Computed values

[Boltzmann equation in r²SCAN, with Ba's mass set to 87.6] triclinic Ba3Ga4O9 (space group P-1), temperature: 300, mass of: Ba, mass: 87.6: share of κ_lat due to interband phonon tunnelling at 300 K (r2SCAN, Boltzmann equation, mass substitution on one element) = 25.78 %, four-phonon contribution to the total scattering rate of heat-carrying phonons at 300 K with one element's mass modified (BTE, r2SCAN) = 23.2 %, mean free path Λ50 at which the normalized cumulative κ_lat reaches 0.5 (r²SCAN BTE, one element's mass modified, T = 300 K) = 20.2 nm, r2SCAN phonon thermal conductivity in the a direction at 300 K from Boltzmann transport theory with one element's mass artificially altered = 1.61 W/(m K), b-axis lattice thermal conductivity at 300 K (BTE, r2SCAN) with the atomic mass of one element changed = 1.69 W/(m K), lattice thermal conductivity along the c axis at 300 K (BTE, r2SCAN, one element's mass modified) = 1.75 W/(m K)